Simulation summary

- BiIn2S4 (Imma), electrons: HSE06+SOC peak thermoelectric power factor per relaxation time at 300 K 0.43 ×10¹⁰ W/(m K² s), peak thermoelectric power factor per relaxation time at 600 K 1.2 ×10¹⁰ W/(m K² s), peak thermoelectric power factor per relaxation time at 900 K 2.4 ×10¹⁰ W/(m K² s)
- Fe2Pd9Sb (P4/mmm): r2SCAN+SOC magnetocrystalline anisotropy constant -0.33 MJ/m³, MCA energy -0.19 meV per magnetic atom
- Ni3IrSi2 (Pmc2_1): r2SCAN meta-GGA DOS at the Fermi level 0.27 per eV per atom
- roterbärite (BiCuPdSe3), Pd_Bi defect: r2SCAN with HSE06 band edges (remark: further charges may be stable) trap level Et − Ev (0/−) 0.84 eV, trap depth Ec − Et (0/−) 0.16 eV
- SrGaO2Cl (C2/m): HSE06 hybrid DFT theoretical band gap Eg 5.1 eV
- MgRuSbO6 (P4_2nm): r2SCAN meta-GGA bulk modulus B0 191 GPa
- Pd2Pt5Si3 (Cmc21): r2SCAN meta-GGA average partial charge on palladium by Bader partitioning -0.06 e, average partial charge on platinum by Bader partitioning -0.88 e, average partial charge on silicon by Bader partitioning 1.50 e
- GeSe(001) on top of Sb2Te3(0001): r2SCAN+rVV10 work of separation 0.26 J m-2, minimum interfacial distance 3.22 angstrom, interface dipole Δ 0.07 eV
- NbCoB2 (Pnma): r2SCAN meta-GGA real relative permittivity (n² − k²) at 633 nm 2.6, imaginary part of the dielectric function at 633 nm 22
- Ca2ScNbO6 (R-3), fixed Sr2ScNbO6 cell: SevenNet-l3i5 (machine-learned potential) lowest optical-branch frequency at the BZ center (negative for an imaginary mode) -72.70 cm^-1
- RuSbO4 (P2/c): r2SCAN meta-GGA θCW 47 K
- Li3Ni3FeO8 (P-1): r2SCAN+U average volume of lithium atoms by Bader partitioning 2.9 Å3, average volume of nickel atoms by Bader partitioning 7.2 Å3, average volume of iron atoms by Bader partitioning 7.4 Å3, average volume of oxygen atoms by Bader partitioning 12.3 Å3
- ZrTiSe4 (P2/m): rVV10 lowest optical-branch frequency at the BZ center (negative for an imaginary mode) -73.34 cm^-1
- Y27MgB53 (P-6m2): r2SCAN meta-GGA total magnetic moment per atom 0.0 μ_B/atom
- In3AlBi4 (P-43m), (110) surface plane: r2SCAN meta-GGA surface formation energy 0.3 J m-2
- Cr4ZrSe8 (P-3m1), +1.5% biaxial strain in the (0001) plane: SevenNet-0 (machine-learned potential) atomic volume 22 Å3/atom